As2O5 [P212121], Ge on As's site, site 4a at 0.12 0.65 0.9 by r²SCAN with HSE06 band edges => zero-phonon line (ZPL) for electron capture at q = 0 2.23 eV, relaxation energy for electron capture in charge state 0 1.23 eV, ⟨ħω⟩ (e⁻ capture, initial q = 0) 63 meV, lower-bound estimate of the Huang–Rhys parameter S for electron trapping in charge state 0 19.4, classical barrier for nonradiative electron capture in the 0 charge state 0.20 eV, free-to-bound emission peak (radiative electron capture, initial q = 0) 1.00 eV
GaSBr [Pca21, orthorhombic] by HSE06+D3 => theoretical smallest direct gap 3.88 eV, theoretical band gap including spin-orbit coupling 3.76 eV, crystallographic density D_x 3.96 g/cm³, energy relative to competing phases -22 meV atom⁻¹
EuCuScS3 [Cmcm, orthorhombic] by r2SCAN meta-GGA => max. atomic-sphere spin moment m_s 6.80 μB
Sr5V6O18 [Pmmm] by r2SCAN meta-GGA => incompressibility 186 GPa